r2SCAN gives Nb3Si2 (space group #127) (remark: the crystal is unstable) a −ΔE_rxn for H2 uptake of 0.29 eV per molecule. r²SCAN + SOC gives ordered Mg0.25Zn0.75Se (space group #215) a valence-band spin-orbit splitting Δ_SO of 0.37 eV, a hole-band spin splitting of 0.00 meV and a CB spin splitting of 0.00 meV. HSE06 + SOC gives HgGa4P4Se (space group R3m) a thermopower S (undoped, T = 900 K) of -667 uV/K. r2SCAN gives IrMgLiO4 (space group #74) a mean Ir spin moment together with the spin it induces in its surroundings of 2 Bohr magnetons. r2SCAN predicts that Sr4OF6 (space group #137) (temperature: 600 K) has a phonon thermal conductivity along the a axis of 2.7 W/m·K, a κ_L along b of 2.7 W/m·K and a phonon thermal conductivity parallel to c of 2.5 W/m·K. r²SCAN + SOC predicts that AgDyTe2 (space group #113) (remark: The undoped crystal's own electrons and holes change the coefficient by 10 μV/K or more up to 10¹⁸ per cm³ at 900 K, and the second set's often at heavier doping and lower temperature too. Those values hang on the gap, and on giving electrons and holes the same relaxation time. r2SCAN usually makes a gap too narrow. In the DFT code and without spin-orbit coupling, HSE06 gives these bands a gap of 1.42 eV) has an intrinsic Seebeck coefficient at 600 K with DOS scattering of 412 uV/K and an intrinsic Seebeck coefficient at 900 K with DOS scattering of 250 uV/K. r2SCAN gives HfNbCAs (space group P-3m1) a DOS-weighted average of E − E_F over occupied As 4s states of -11.74 eV, a number of 4p electrons per arsenic atom in filled states of 3.6 and a DOS-weighted average of E − E_F over occupied As 4p states of -3.76 eV. r2SCAN gives WBaN3 (space group #12) a Pugh's ductility index (B/G) of 2.68, a longitudinal sound velocity of 4.88 km/s, a transverse elastic wave velocity v_t of 2.44 km/s, an average sound velocity of 2.73 km/s, a Debye temperature (Θ_D) of 317 K and an amorphous limit of the lattice thermal conductivity of 0.82 W/m·K. r2SCAN predicts that GaFe8NbTa2 (space group #156) has a D(E_F) with spin-orbit interaction of 0.66 per eV per atom. r2SCAN predicts that NaHg (space group Pm-3m) (at 4 GPa) has a density of states N(E) averaged over approximately E_F ± 0.4 eV of 0.366 states/eV per atom and an enthalpy with the Pmma phase taken as zero of 10.27 meV/atom. r²SCAN+U+rVV10 predicts that the (10-17) surface plane of FeBi2NaO6 (space group #146) has a surface energy σ of 0.86 J m-2. r2SCAN predicts that LaAu2In (space group P63/mmc) has a La 5d PDOS at E_F (states/eV/La atom) of 0.83, a La 4f PDOS at E_F (states/eV/La atom) of 0.087, an Au 5d PDOS at E_F (states/eV/Au atom) of 0.10, an In 5s PDOS at E_F (states/eV/In atom) of 0.051 and an In 5p PDOS at E_F (states/eV/In atom) of 0.71.